Computed values

| formula | symmetry | method | remark | result |
|---|---|---|---|---|
| Y2O2(CN2) | P-3m1 | r2SCAN | - | total spin moment 0.00 μB/formula unit |
| La3CuCl3 | Pm-3m | r2SCAN | - | net magnetic moment per f.u. 0.00 Bohr magnetons |
| FeCo2PdN | P4/mmm, tetragonal | LDA+SOC | - | magnetic moment 5.81 μB per formula unit |
| Nb3CrC4 | Pm-3m | BEEF-vdW | another spin order may be lower | net magnetic moment 1.95 μB per formula unit |
| Hf2TcRu | Fm-3m | r2SCAN | - | net moment per formula unit 0.00 μB |
| wurtzite-derived BeSiN2 | - | HSE06 | - | total spin moment 0.00 μB per formula unit |
| Sr2BeGe2O7 | P-421m | r2SCAN | - | total magnetic moment 0.00 μB/formula unit |
| palmierite-type Ba3Nb2O8 | - | r2SCAN | - | total spin moment 0.00 μB per formula unit |
| calcite-type MnCO3 | - | r2SCAN+U | - | magnetic moment per formula unit 0.00 μB |
| SrCaAgF5 | P4/nmm | r2SCAN | - | total magnetic moment 0.00 μB/formula unit |
| A15 Nb3Ge | Pm-3n | optB88-vdW | - | total spin moment 0.00 μB/formula unit |
| NbCrGe | P-62m | PBE | - | net moment 0.00 μB/formula unit |